{"formula": "rhombohedral K3Au3Bi2", "sg": "R-3m", "case": "start: r²SCAN", "xc": "G0W0@r²SCAN", "lowest direct bandgap relative to the fundamental bandgap (one-shot GW from r2SCAN) [eV]": 0.00}
{"formula": "cubic HgIn2S4", "sg": "Fd-3m", "case": "start: r²SCAN", "xc": "G0W0@r²SCAN", "lowest direct bandgap relative to the fundamental bandgap (one-shot GW from r2SCAN) [eV]": 0.26}